DFT results

HSE06, with r2SCAN's spin-orbit correction predicts that AlGeSe (R-3m) has a calculated band gap in the photodiode of 1.28 eV.
HSE06, with r2SCAN's spin-orbit correction gives TlPaO₃ (Pm3̄m) a calculated band gap in the photodiode of 3.91 eV.